Calculated properties

Formula & Symmetry & Theory & Result \\
\hline
Sn2Si & C2/m & PET-MAD-S 1.6 (machine-learned potential) & cell volume 353.5 Å³; number of formula units Z 4 \\
Ni2FeOF5 & #113 & r2SCAN+U & unit-cell volume 399.6 Å³; number of formula units Z 4 \\
Y3SbO7 & #63 & r2SCAN meta-GGA & volume of the unit cell (44 atoms) 581.2 Å³ \\
Sn3CGe2 & #119 & vdW-DF-cx & cell volume (12 atoms) 297.7 Å³ \\
CsNa2HSe2 & #107 & DFT (PBE) & unit cell volume 338.2 Å³; number of atoms in the cell 12; volume per atom 28.18 Å³ \\
D022 NbAl3 & #139 & HISS & unit-cell volume 124.8 Å³; number of formula units Z 2 \\
Cu2Al3 & P-3m1 & DFT-LDA & unit cell volume (5 atoms) 70.12 Å³; volume per atom 14.02 Å³ \\
Cs2GeCl5I & #107 & PET-MAD-S 1.6+D3(BJ) (machine-learned potential) & unit cell volume (Z = 2) 570.1 Å³ \\
CaMgMn2Ge2 & #99 & r2SCAN meta-GGA & unit cell volume (6 atoms) 117.4 Å³; volume per atom 19.57 Å³ \\
ReOs & #187 & r2SCAN meta-GGA & cell volume V (2 atoms) 28.62 Å³ \\
CuAuZnPbSe4 & #82 & HSE06 hybrid DFT & cell volume V (16 atoms) 406.7 Å³ \\
ScCoIr2B2 & #66 & r2SCAN meta-GGA & unit-cell volume (Z = 4) 288.4 Å³; volume per atom 12.02 Å³ \\
CdSe & Cmc21 & Stillinger-Weber (force field) & cell volume V 221.4 Å³; number of formula units Z 4 \\
Ca2PN3 & #64 & r2SCAN meta-GGA & cell volume V (Z = 8) 601.4 Å³ \\
C4H7NO4 & #15 & r2SCAN+rVV10 & volume of the conventional unit cell (Z = 8) 1016 Å³ \\
MgCdGeSiO6 & #146 & r2SCAN meta-GGA & volume of the conventional unit cell (hexagonal axes) 301.7 Å³; number of formula units Z 3 \\